When MgTaCu2 (P4/mmm) is calculated with hybrid DFT (HSE06), the unit cell volume (4 atoms) is 60.46 Å³.
When cubic PtGe$_2$ (platinum digermanide) (Fm$\bar{3}$m) is calculated with optB86b-vdW, the unit cell volume (12 atoms) is 221.2 Å³.
We ran rev-vdW-DF2 on orthorhombic GaLiSSe (I2$_1$2$_1$2$_1$) and found that its unit cell volume (Z = 4) is 349.9 Å³ and its volume per atom is 21.87 Å³.
We ran r²SCAN+D3(BJ) on monoclinic Bi$_2$S$_4$Sb$_4$Te$_5$ (Cm) and found that its volume of the conventional unit cell (Z = 2) is 898.4 Å³.
When Cs3FeI5F (Pc) is calculated with r²SCAN+U, the cell volume V is 882.8 Å³ and the number of atoms in the cell is 20.
We ran HSE06+D3(BJ) on trigonal CSe$_2$TaV (P3m1) and found that its cell volume V is 74.32 Å³ and its number of formula units Z is 1.
We ran DFT (PBEsol) on orthorhombic Al$_2$La$_5$Sc (Amm2) and found that its cell volume is 444.6 Å³, its number of formula units Z is 2 and its volume per atom is 27.79 Å³.
We ran r²SCAN+rVV10 on monoclinic Sc$_5$Se$_8$ (C2/m) and found that its unit-cell volume (Z = 2) is 636.0 Å³.
We ran MACE-MPA-0 (machine-learned potential) on tetragonal Ru$_5$V$_4$Zr (P4/mmm) and found that its cell volume V is 145.6 Å³ and its number of atoms in the cell is 10.
When monoclinic CuO$_7$P$_2$Zn (C2/c) is calculated with MACE-MPA-0 (machine-learned potential), the unit cell volume is 504.1 Å³, the number of atoms in the cell is 44 and the volume per atom is 11.46 Å³.
When rhombohedral Al$_3$As$_2$InSb$_2$ (R3m) is calculated with hybrid DFT (HSE06), the unit-cell volume (hexagonal axes, 24 atoms) is 658.2 Å³ and the volume per atom is 27.42 Å³.
We ran DFT (PBE) on Zr7B10S2 (P-6m2) and found that its unit cell volume is 223.1 Å³ and its number of formula units Z is 1.
We ran PET-OMat-S (machine-learned potential) on tetragonal Co$_7$Fe$_8$Ni (P4/mmm) and found that its unit cell volume is 183.6 Å³ and its number of atoms in the cell is 16.
We ran PET-OMAD-S (machine-learned potential) on tetragonal CdHgY$_2$ (P4/mmm) and found that its unit-cell volume is 99.25 Å³ and its number of formula units Z is 1.
When tetragonal Cu$_2$Mg$_2$Sr (I4/mmm) is calculated with hybrid DFT (HSE06), the unit cell volume (10 atoms) is 228.8 Å³ and the volume per atom is 22.88 Å³.
We ran DFT (PBEsol) on trigonal HfN$_3$Zr$_2$ (P$\bar{3}$m1) and found that its unit cell volume is 70.02 Å³ and its number of atoms in the cell is 6.
We ran r²SCAN+U on orthorhombic AlCrF$_5$ (Immm) and found that its unit cell volume is 167.6 Å³ and its number of formula units Z is 2.
We ran DFT (r2SCAN) on rhombohedral Cd$_6$MgSe$_5$Te$_2$ (R3m) and found that its cell volume (hexagonal axes, Z = 3) is 1277 Å³ and its volume per atom is 30.41 Å³.
We ran DFT (r2SCAN) on La4Pb5 (C2/m) and found that its cell volume V is 598.3 Å³ and its number of atoms in the cell is 18.
When B3 aluminum arsenide is calculated with DFT (PBEsol), the cell volume V (Z = 4) is 183.7 Å³ and the volume per atom is 22.97 Å³.
When orthorhombic NiSi$_3$Ti (Cmmm) is calculated with hybrid DFT (HSE06), the volume of the unit cell (Z = 4) is 279.4 Å³.
We ran r²SCAN+D3(BJ) on Janus SSeSn (P3m1) and found that its unit cell volume is 73.87 Å³, its number of formula units Z is 1 and its volume per atom is 24.62 Å³.
We ran PET-OMat-S (machine-learned potential) on tetragonal CeIn$_3$Lu$_2$ (P4/mmm) and found that its cell volume is 156.3 Å³ and its number of formula units Z is 1.
When tetragonal Au$_3$Cd (I4/mmm) is calculated with DFT (r2SCAN), the conventional cell volume (16 atoms) is 288.6 Å³.